| crystal | symmetry | theory | total magnetic moment per atom [μ_B/atom] |
|---|---|---|---|
| tetragonal scandium manganese silicide (ScMn2Si2) | I4/mmm | mBEEF | 0.89 |